Calculated properties

triclinic S3 Sb3 Se1 (space group P-1, No. 2), electrons as charge carriers by HSE06+SOC => Seebeck coefficient S at T = 900 K and doping concentration 1e+18 cm⁻³ -4 μV/K, Seebeck coefficient S at T = 900 K and doping concentration 1e+19 cm⁻³ -4 μV/K, Seebeck coefficient S at T = 900 K and doping concentration 1e+20 cm⁻³ -4 μV/K, Seebeck coefficient S at T = 900 K and doping concentration 1e+21 cm⁻³ 1 μV/K
SrAu2SnS4 (space group I222), electrons by r2SCAN+SOC => Seebeck coefficient S at T = 900 K and doping concentration 1e+18 cm⁻³ -529 μV/K, Seebeck coefficient S at T = 900 K and doping concentration 1e+19 cm⁻³ -342 μV/K, Seebeck coefficient S at T = 900 K and doping concentration 1e+20 cm⁻³ -165 μV/K, Seebeck coefficient S at T = 900 K and doping concentration 1e+21 cm⁻³ -68 μV/K
cubic Cs2 F6 In1 Na1 (space group Fm-3m, No. 225), electrons as charge carriers by HSE06+SOC => Seebeck coefficient S at T = 900 K and doping concentration 1e+18 cm⁻³ -558 μV/K, Seebeck coefficient S at T = 900 K and doping concentration 1e+19 cm⁻³ -361 μV/K, Seebeck coefficient S at T = 900 K and doping concentration 1e+20 cm⁻³ -176 μV/K
rhombohedral As1 Cd1 P1 Sn1 (space group R3m, No. 160), electrons as charge carriers by r2SCAN+SOC (remark: The undoped crystal's own electrons and holes change the coefficient by 10 μV/K or more up to 10¹⁹ per cm³ at 300 K, up to 10²⁰ at 600 K and up to 10²⁰ at 900 K, and the second set's often at heavier doping and lower temperature too. Those values hang on the overlap, and on giving electrons and holes the same relaxation time. r2SCAN can close a real gap. HSE06 gives these bands a gap of 0.05 eV) => Seebeck coefficient S at T = 900 K and doping concentration 1e+18 cm⁻³ -53 μV/K, Seebeck coefficient S at T = 900 K and doping concentration 1e+19 cm⁻³ -59 μV/K, Seebeck coefficient S at T = 900 K and doping concentration 1e+20 cm⁻³ -105 μV/K, Seebeck coefficient S at T = 900 K and doping concentration 1e+21 cm⁻³ -76 μV/K
orthorhombic Ge1 S4 Sr3 (space group Pmn21, No. 31), holes in the valence band by r2SCAN+SOC => Seebeck coefficient S at T = 900 K and doping concentration 1e+18 cm⁻³ 656 μV/K, Seebeck coefficient S at T = 900 K and doping concentration 1e+19 cm⁻³ 458 μV/K, Seebeck coefficient S at T = 900 K and doping concentration 1e+20 cm⁻³ 263 μV/K, Seebeck coefficient S at T = 900 K and doping concentration 1e+21 cm⁻³ 97 μV/K
wolframite-type scandium orthotantalate (space group P2/c, No. 13), holes in the valence band by r2SCAN+SOC => Seebeck coefficient S at T = 900 K and doping concentration 1e+18 cm⁻³ 884 μV/K, Seebeck coefficient S at T = 900 K and doping concentration 1e+19 cm⁻³ 685 μV/K, Seebeck coefficient S at T = 900 K and doping concentration 1e+20 cm⁻³ 487 μV/K, Seebeck coefficient S at T = 900 K and doping concentration 1e+21 cm⁻³ 290 μV/K
Mg2CdSeS2 (space group Cmc21), electrons by HSE06+SOC => Seebeck coefficient S at T = 900 K and doping concentration 1e+18 cm⁻³ -453 μV/K, Seebeck coefficient S at T = 900 K and doping concentration 1e+19 cm⁻³ -260 μV/K, Seebeck coefficient S at T = 900 K and doping concentration 1e+20 cm⁻³ -99 μV/K
perovskite KMgF3 (space group Pm-3m), electrons by r2SCAN+SOC => Seebeck coefficient S at T = 900 K and doping concentration 1e+18 cm⁻³ -552 μV/K, Seebeck coefficient S at T = 900 K and doping concentration 1e+19 cm⁻³ -355 μV/K, Seebeck coefficient S at T = 900 K and doping concentration 1e+20 cm⁻³ -170 μV/K